DFT results

According to PBEsol, In4As2PSb (I-4, #82) has a unit cell volume of 463.9 Å³ and a number of atoms in the cell of 16.

At the r2SCAN level, BaLa5AlSnN2 (P4/mmm, #123) shows a unit cell volume (10 atoms) of 276.2 Å³.

At the MACE-MPA-0 (machine-learned potential) level, Y2TeSe (P4mm) shows a unit cell volume of 108.0 Å³, a number of formula units Z of 1 and a volume per atom of 27.00 Å³.

At the PBE0+SOC level, GaAlB2Sb4 (Pmm2, #25) shows a unit cell volume (8 atoms) of 184.9 Å³.

According to r2SCAN, Mg3Ga2Se6 (C2, #5) has a unit cell volume of 570.2 Å³ and a number of formula units Z of 2.

At the r2SCAN+D3(BJ) level, Hf3S5Te (P3m1) shows a unit cell volume of 211.2 Å³, a number of formula units Z of 1 and a volume per atom of 23.47 Å³.

According to r2SCAN, LiTiAl6 (P4/mmm, #123) has a unit cell volume (Z = 1) of 125.7 Å³.

According to PET-OMAD-S (machine-learned potential), Pd6In3Sn5 (Cm, #8) has a unit cell volume (Z = 2) of 576.7 Å³.